Computed values

Compound  Space group  System  Method  Remark  Result
C24H16HgMn2N4S6Sb2  P-1, triclinic  -  r2SCAN+rVV10  -  E_hull 160 meV per atom; E_coh 5.06 eV per atom; theoretical density 2.67 g/cm³; ΔEf with SOC -0.095 eV per atom
CuPt-ordered InGaP2  -  for T = 600 K  r²SCAN  -  cubic-to-harmonic force ratio in percent at classical thermal displacements 23; four-phonon scattering as a percentage of all scattering of heat-carrying phonons 31; percentage of κ_lat carried by phonon coherences 0.00
norbergite-type Fe3BO6  -  for T = 600 K  r2SCAN+U  -  a-axis lattice thermal conductivity 3.2 W/(m K); lattice thermal conductivity along the b axis 3.8 W/(m K); κL along c 3.8 W/(m K)
dysprosia  R-3c, rhombohedral  -  r²SCAN  -  elastic stiffness C11 281 GPa; elastic stiffness C12 142 GPa; elastic stiffness C13 100 GPa; elastic stiffness C33 184 GPa; elastic stiffness C44 68.8 GPa; elastic stiffness C14 7.5 GPa
AuMo6Te6  C2, monoclinic  -  r2SCAN+rVV10  -  interlayer spacing in the crystal 8.05 Å; shortest interlayer contact 3.88 Å
PbPt(SO4)2  C2/m  -  HSE06  -  theoretical direct band gap 3.77 eV; theoretical band gap in the presence of spin-orbit coupling 3.63 eV; theoretical lowest direct bandgap including spin-orbit interaction 3.66 eV
27R-silicon carbide  -  [1-100] axis strained by +3%, remaining dimensions unchanged  MACE-MPA-0 (machine-learned potential)  -  softest optical mode frequency at q = 0 (negative if unstable) 92.74 cm-1
dinickel germanide  P-62m, hexagonal  -  PBEsol  doubtful  average DOS within approximately ±0.2 eV of the Fermi level 0.455 states/eV per atom
Rh4Cu  I4/m, tetragonal  -  LDA  -  average DOS within approximately ±0.4 eV of the Fermi level 1.311 states/eV per atom
CoRh2Ir  Cm  -  HSE06  -  theoretical energy gap 0.0 eV
Mg3IrZn8  R3m  -  r²SCAN  -  density of electronic states at εF 0.22 per eV per atom
defect chalcopyrite CdIn2Te4  I-4  -  r2SCAN, corrected for spin-orbit coupling  -  formation enthalpy -0.5 eV per atom
t-zirconium dioxide  -  substitutional Cu on the Zr site  r2SCAN with HSE06 band edges  -  zero-phonon line (ZPL) for electron capture at q = -1 3.66 eV; lattice relaxation energy for electron capture by the -1 charge state 0.89 eV; average phonon energy ⟨ħω⟩ for electron trapping at a defect of charge -1 54 meV; lower limit of the Huang-Rhys parameter for electron capture at q = -1 16.5; classical nonradiative multiphonon (NMP) barrier for electron capture in charge state -1 2.18 eV; PL peak position for radiative electron capture by the -1 charge state 2.78 eV
MnIrPd6  Fm-3m, cubic  -  r²SCAN  -  intraband plasma frequency 5.07 eV; rms band velocity at the Fermi level 3.65 ×10⁵ m/s; interconnect figure of merit ρλ 7.89 ×10⁻¹⁶ Ω m²
La4CoAl  P21/m, monoclinic  -  r²SCAN  -  atomic volume 29 Å3/atom
GeRuTe  P21/c  at 600 K  r²SCAN  -  cubic-to-harmonic force ratio in percent at classical thermal displacements 19; four-phonon scattering as a percentage of all scattering of heat-carrying phonons 7; percentage of κ_lat carried by phonon coherences 3
amorphous Zr51Ta34Al15 oxide  -  -  r2SCAN+rVV10  a learned potential made the glass; this method failed its lab check; its conductivities tend to be low  Allen-Feldman thermal conductivity at 100 K 0.411 W/(m K); Allen-Feldman thermal conductivity at 150 K 0.580 W/(m K); Allen-Feldman thermal conductivity at 200 K 0.705 W/(m K); Allen-Feldman thermal conductivity at 250 K 0.797 W/(m K); Allen-Feldman thermal conductivity at 400 K 0.949 W/(m K); Allen-Feldman thermal conductivity at 500 K 0.998 W/(m K)
α-gallium arsenate  -  O vacancy, on the 6c site with fractional coordinates (0.1, 0.7, 0.79)  r2SCAN with HSE06 band edges  further charges may be stable  zero-phonon line (ZPL) for electron capture at q = +2 2.71 eV; classical nonradiative multiphonon (NMP) barrier for electron capture in charge state +2 0.08 eV
Gd6Zn23  Fm-3m, cubic  -  r2SCAN+rVV10  -  equilibrium crystal shape (ECS) elongation 1; flatness of the equilibrium crystal shape 1; weighted surface energy of the Wulff shape 1.467 J m⁻²; E_form (5 nm NP) -0.144 eV per atom; Wulff shape sphericity Ψ 0.98
bismuth diselenide  C2/m, monoclinic  -  HSE06 + spin-orbit coupling  -  carrier concentration n = p in the undoped material at 600 K 3.3e+15 cm⁻³; carrier concentration n = p in the undoped material at 900 K 2.5e+17 cm⁻³
La5MgAg4  P4/mmm  -  r²SCAN  -  minimum lanthanum–silver bond distance d_min 3.28 Å; minimum lanthanum–magnesium bond distance d_min 3.43 Å
LuZrSb  I4/mmm  -  r²SCAN  -  shear modulus 43 GPa; modulus of elasticity 110 GPa
Ba2TeSe5  Cm, monoclinic  -  r2SCAN+rVV10 and r2SCAN  -  elastic stiffness C46 -11.1 GPa
Cu3TeS  P21/m, monoclinic  -  r2SCAN+rVV10  -  Re(ε) at 633 nm 3.2; Im(ε) at 633 nm 2.6
VRuAs  P-62m  -  r²SCAN  -  zz component of the V electric-field-gradient tensor in its principal axis system 5.66 ×10²¹ V/m²; EFG asymmetry parameter η at the V site 0.35; size of the V NMR quadrupolar coupling CQ 7.12 MHz; highest nuclear quadrupole resonance frequency of vanadium 1.51 MHz; zz component of the Ru electric-field-gradient tensor in its principal axis system -2.03 ×10²¹ V/m²; EFG asymmetry parameter η at the Ru site 0.71
La2Ni2Ag  Cmmm  (061) surface, no spin  r²SCAN  -  E_vac − EF 2.8 eV
Zn3BeS4  P-43m  at 300 K  r²SCAN  -  cubic-to-harmonic force ratio in percent at classical thermal displacements 18; four-phonon scattering as a percentage of all scattering of heat-carrying phonons 10; percentage of κ_lat carried by phonon coherences 1
Zr6NbPd5  Immm  -  r²SCAN  -  reflectance (λ = 450 nm) 49 %; reflectance (λ = 550 nm) 56 %; reflectance (λ = 633 nm) 62 %; reflectance (λ = 650 nm) 65 %
CaNi3Al2  P6/mmm, hexagonal  -  r²SCAN  -  formation enthalpy -0.5 eV per atom
MgCdHf2N4  R3m, rhombohedral  -  r2SCAN+rVV10  -  atomic volume 13 Å3/atom
La10As3Se7  C2/m  -  r2SCAN+rVV10  -  atomic volume 28 Å3/atom
CrPt2  Immm, orthorhombic  -  AM05  not the ground state; doubtful  average DOS within approximately ±0.2 eV of the Fermi level 0.865 states/eV per atom; ⟨vF⟩ 3.640 10⁵ m/s